Computed values

1. clinopyroxene MnGeO3: r2SCAN+U constant-volume specific heat (Cv, 298 K) 0.535 kJ/(kg K)
2. Ti2MnPt9 (P4/mmm): DFT (r2SCAN) bulk elastic modulus 244 GPa
3. TbRhSi3 (I4mm, No. 107): hybrid DFT (HSE06) intrinsic a-axis conductivity per unit relaxation time (σa/τ) at T = 300 K 490 ×10¹⁸ per Ω m s, intrinsic a-axis conductivity per unit relaxation time (σa/τ) at T = 600 K 490 ×10¹⁸ per Ω m s, intrinsic a-axis conductivity per unit relaxation time (σa/τ) at T = 900 K 480 ×10¹⁸ per Ω m s, c-axis electrical conductivity per relaxation time σ/τ of the undoped material at 300 K 370 ×10¹⁸ per Ω m s, c-axis electrical conductivity per relaxation time σ/τ of the undoped material at 600 K 370 ×10¹⁸ per Ω m s, c-axis electrical conductivity per relaxation time σ/τ of the undoped material at 900 K 370 ×10¹⁸ per Ω m s
4. Ba5In2Bi (I4/mcm, No. 140): DFT (r2SCAN) electronic density of states N(EF) with SO coupling 0.52 per eV per atom
5. Mg3TeO6 (R3, No. 146): DFT (r2SCAN) phonon cutoff frequency 771 1/cm, frequency of the highest longitudinal optical (LO) mode at the Γ point 771 1/cm, ⟨ωph⟩ 411 1/cm, ΘD from the first moment of the phonon DOS 789 K, largest phonon band gap 27 1/cm, vibrational energy at 0 K 76.5 meV atom⁻¹ [observed: Mg3TeO6 (R-3): Debye temperature 320 K]
6. Au2Se (P4/nmm, No. 129), without spin polarization: r2SCAN+rVV10 theoretical density 10.91 g/cm^3, cohesive energy of the solid 3.40 eV atom⁻¹, electronic DOS g(EF) 0.004 per eV per atom
7. As9Se2S4 (P-1): vdW-DF-C09 average DOS within approximately ±0.4 eV of the Fermi level 0.404 states/eV per atom
8. GaAl2Sb3 (P3m1, No. 156): DFT (r2SCAN) calculated lowest direct bandgap 0.848 eV
9. K6Co2O5 (P42/mnm): r2SCAN+U largest local moment 2.34 μB, magnetization 0.00 T, FM stabilisation energy against the most favourable competing order -55 meV per magnetic atom
10. BaNiIrAs2 (I-4m2, No. 119): DFT (r2SCAN) bulk elastic modulus 79 GPa
11. Ba4Ti3O10 (Fmm2, No. 42): DFT (r2SCAN) powder d_eff 8.31 pm/V, maximum second-order NLO coefficient d for co-polarized fundamental and SH waves 12.9 pm/V, Miller's ratio 0.131 pm/V
12. MnCoZn4 (P4/mmm, No. 123), under uniaxial strain of -1% in the [100] direction: DFT-PBEsol average DOS within approximately ±0.2 eV of the Fermi level 0.574 states/eV per atom, spin polarization near the Fermi level -13.20 %, largest on-site spin moment 2.635 μB, energy difference ΔE with respect to the unstrained lattice 0.390 meV atom⁻¹, applied uniaxial stress (σ > 0 for tension) -0.817 GPa